First-principles data

formula & symmetry & system & method & remark & emission FWHM at 300 K for electron capture in charge state +1 [eV] \\
\hline
IrSbTe & P213, no. 198 & tellurium vacancy defect & r2SCAN with HSE06 band edges & further charges may be stable & 0.19 \\